Within r²SCAN, Ti7Fe17Si8 (Fm-3m) is found to have a volume of 11.2 Å³ per atom.

Ag9 Cu3 Sn4 (Pm, monoclinic) ((010) plane strained biaxially by -3%) was studied in PBEsol, where its volume equals 16.7 Å³ per atom.

Within r²SCAN, In2 O6 Sr3 (I4/mmm, tetragonal) ((001) plane strained biaxially by -1.5%) is found to have a volume of 15.5 Å³ per atom.

Cu1 O4 Sc1 Zn2 (P-3m1, trigonal) was studied in r2SCAN+rVV10, where its volume equals 12.1 Å³ per atom.

Within r²SCAN, Pt4 Rh5 (I4/mmm, tetragonal) is found to have a volume of 14.4 Å³ per atom.

Within BLYP, Al3 As5 B2 (I-4m2, tetragonal) is found to have a volume of 20.3 Å³ per atom.

HfNbAg (I4mm) was studied in PBEsol, where its volume equals 18.3 Å³ per atom.

Within PBEsol, Mn1 Rh2 S4 (Fd-3m, cubic) is found to have a volume of 16.9 Å³ per atom.